At the DFT (r2SCAN) level, benitoite-type BaZrSi₃O₉ (temperature: 300) shows a lattice contribution to the c-axis thermal conductivity at 300 K from Boltzmann transport theory at the r2SCAN level of 3.41 W/mK and a ratio of lattice thermal conductivity to coefficient of linear thermal expansion at 300 K (r2SCAN) of 0.86 MW/m.
At the DFT (r2SCAN) level, PbDyBi₃Si₃O₁₃ [P3, #143] (temperature: 300) shows a lattice contribution to the c-axis thermal conductivity at 300 K from Boltzmann transport theory at the r2SCAN level of 0.71 W/mK.
At the DFT (r2SCAN) level, CsErCdTe₃ [Cmcm, #63] (temperature: 300) shows a lattice contribution to the c-axis thermal conductivity at 300 K from Boltzmann transport theory at the r2SCAN level of 0.83 W/mK.
At the DFT (r2SCAN) level, PdSi₁₂As₆ [R3̄, #148] (temperature: 300) shows a lattice contribution to the c-axis thermal conductivity at 300 K from Boltzmann transport theory at the r2SCAN level of 0.38 W/mK.
At the r²SCAN+rVV10 level, NaAlSb₄ [Pnma, #62] (temperature: 300) shows a lattice contribution to the c-axis thermal conductivity at 300 K from Boltzmann transport theory at the r2SCAN level of 0.49 W/mK.
According to DFT (r2SCAN), BaMg(TeO₃)₂ [Pnma, #62] (temperature: 300) has a lattice contribution to the c-axis thermal conductivity at 300 K from Boltzmann transport theory at the r2SCAN level of 0.88 W/mK.